r2SCAN+rVV10 gives K3Pm3US8 (R-3m, no. 166) an electron effective mass for density of states calculations of 9.1 m_e, a conduction-band effective DOS at 300 K of 6.9e+20 per cm³, an energy difference from the first conduction band to the next with the same spin of 0.13 eV, a mh* of 19 m_e, a m*_DOS,h of 9.8 m_e and a VB effective density of states at 300 K of 7.7e+20 per cm³. Boltzmann equation in r2SCAN gives AlC2P (I-42d) (temperature: 300, grain: 20) an average lattice thermal conductivity at 300 K from the Boltzmann transport equation with r2SCAN of 235.72 W/m·K, a minimum principal component of κph(300 K) from the BTE at the r²SCAN level of 225.62 W/m·K, a ratio of κL in the most conductive direction to that in the least conductive at 300 K (Boltzmann transport, r²SCAN) of 1.07, an average relative linewidth ⟨Γ/ω⟩ at 300 K from the r2SCAN phonon Boltzmann equation of 0.18 %, a fraction of the phonon thermal conductivity carried by interband tunneling at 300 K (r2SCAN BTE) of 0.31 % and a r2SCAN orientationally averaged lattice thermal conductivity κ_lat for 20 nm grains at 300 K of 22.9 W/m·K. r2SCAN+U gives BiMn2PtO8 (Cmmm, no. 65) an average volume per atom of 11.0 Å³/atom. r2SCAN+rVV10 gives BaCaRhGa (R3m) a resistivity–mean free path product along the worst axis of 30.9 ×10⁻¹⁶ Ω m². r2SCAN+U predicts that perovskite DyFeO3 has a net magnetic moment excluding 4f moments of 0.00 μB per formula unit. r2SCAN meta-GGA predicts that Y8PtCu2 (C2/m) has an electric field gradient Vzz at Cu of -4.57 ×10²¹ V/m², a Cu quadrupolar asymmetry parameter ηQ of 0.74, a Cu quadrupolar coupling constant CQ (absolute value) of 24.3 MHz and a maximum copper nuclear quadrupole resonance (NQR) frequency of 13.2 MHz. r2SCAN meta-GGA predicts that ScTi2Co3 (P4/mmm, no. 123) has a bulk modulus B0 of 141 GPa. r2SCAN meta-GGA predicts that YMg14Bi (Amm2, no. 38) has an avg. Bader vol. (Y) of 22.4 Å^3, an avg. Bader vol. (Mg) of 20.7 Å^3 and an avg. Bader vol. (Bi) of 49.5 Å^3.